First-principles data

NbP (P63/mmc) | r²SCAN | total magnetic moment 0.00 μB per formula unit
tetragonal F₃NaTl₂ (I4/mmm, tetragonal) | r2SCAN+rVV10 | total magnetic moment 0.00 μB per formula unit
La2Ti3O9 (P-3c1) | r²SCAN | total magnetic moment 0.00 μB per formula unit
PbMnC2O6 (R-3m) | HSE06 (remark: another spin order may be lower) | total magnetic moment 5.0 μB per formula unit
trigonal Bi₇Cs₃O₉Te₃ (P-3, trigonal) | r²SCAN | total magnetic moment 0.00 μB per formula unit
rhombohedral AgFeMn₂O₆ (R3, rhombohedral) | PBEsol (remark: another spin order may be lower) | total magnetic moment 1.0 μB per formula unit
tetragonal BiMn₂ (P4/nmm, tetragonal) | PBEsol (remark: not the ground state; doubtful: two programs disagree under PBEsol) | total magnetic moment 4.99 μB per formula unit
Li5Cu3Re8O32 (P3) | r²SCAN | total magnetic moment 0.00 μB per formula unit